## rhombohedral tin vanadium sulfide SnVS2 (R-3m, #166)
r²SCAN results
net magnetization: 0.00 μB/atom

## B2 IrSc
vdW-DF2 results
net magnetization: 0.00 μB/atom

## L21 GaMnNi2
GGA-PBE results
net magnetization: 1.03 μB/atom
measured: saturation moment per atom 1.04 μB (L21, spontaneous magnetisation at 4.2 or 5 K)

## monoclinic strontium aluminum arsenide Sr3Al2As4 (C2/c, #15)
r2SCAN+rVV10 results
net magnetization: 0.00 μB/atom

## cubic intermetallic PdCd2Ga (F-43m, #216)
r²SCAN results
net magnetization: 0.00 μB/atom

## tetragonal hafnium cobalt silicide HfCo2Si2 (I4/mmm, #139)
r²SCAN results
net magnetization: 0.00 μB/atom

## triclinic cobalt gallium tin antimonide CoGaSn2Sb3 (P-1, #2)
r2SCAN+rVV10 results
net magnetization: 0.00 μB/atom

## tetragonal intermetallic Ti2Mn (I4/mcm, #140)
r²SCAN results
net magnetization: 0.17 μB/atom

## AlB2-type plutonium diboride, ε_[0001] = +1%, uniaxial
r²SCAN results
remark: not the ground state
net magnetization: 1.48 μB/atom

## monoclinic bismuth scandium chromium oxide Bi2ScCrO6 (P21/c, #14)
r2SCAN+U results
net magnetization: 0.00 μB/atom

## Hf4VFe5 (P4/mmm)
r²SCAN results
net magnetization: 0.24 μB/atom

## orthorhombic barium indium oxide Ba4InO (Cmcm, #63)
rev-vdW-DF2 results
remark: the magnetic order is undecided
net magnetization: 0.17 μB/atom

## DyInSe2 (R-3m)
PBEsol+SOC results
net magnetization: 1.18 μB/atom

## triclinic S27Sb17 (P1, #1)
r²SCAN results
remark: the magnetic order is undecided
net magnetization: 0.02 μB/atom

## BaLaRe2N6 (P4/mmm)
r²SCAN results
net magnetization: 0.00 μB/atom

## Ti2PtCu (P21/m)
r²SCAN results
net magnetization: 0.00 μB/atom

## LaIr5 (P6/mmm)
optB86b-vdW results
net magnetization: 0.00 μB/atom

## Gd3B2N4 (Immm)
r²SCAN results
net magnetization: 0.00 μB/atom

## orthorhombic intermetallic CoIr2 (Immm, #71)
r²SCAN results
net magnetization: 0.54 μB/atom

## cubic gadolinium orthogallate (Pm-3m, #221)
DFT-LDA results
net magnetization: 1.40 μB/atom

## monoclinic intermetallic MnCu6Ga2 (C2/m, #12)
r²SCAN results
net magnetization: 0.00 μB/atom

## tetragonal intermetallic MgCrRh4Ga2 (P4/mmm, #123)
GGA-PBEsol results
net magnetization: 0.00 μB/atom

## tetragonal strontium palladium oxide Sr4PdO5 (I4/m, #87)
r2SCAN+rVV10 results
net magnetization: 0.00 μB/atom

## rhombohedral thallium silver molybdenum chloride Tl2AgMoCl6 (R-3m, #166)
r2SCAN+U+rVV10 results
net magnetization: 0.00 μB/atom

## monoclinic LaMnO6SbSr (P21, #4)
r2SCAN+U results
net magnetization: 0.00 μB/atom

## KO2 (C2/c)
r²SCAN results
net magnetization: 0.00 μB/atom

## MnTiO3 (R3c)
r2SCAN+U results
net magnetization: 0.00 μB/atom

## monoclinic Ce2O2Se2V (C2/m, #12)
r²SCAN results
net magnetization: 0.71 μB/atom

## Sc2Rh3Hg2 (I4/mmm)
r²SCAN results
net magnetization: 0.00 μB/atom

## orthorhombic chromium dioxide (Pnma, #62)
r2SCAN+U results
net magnetization: 0.67 μB/atom
measured: CrO2 (rutile, P42/mnm): saturation moment per atom 0.667 μB

## tetragonal Cu2FeIn2PdZr2 (P-4m2, #115)
r²SCAN results
net magnetization: 0.00 μB/atom

## rhombohedral europium rhenium oxide Eu6ReO12 (R-3, #148)
r²SCAN results
net magnetization: 1.95 μB/atom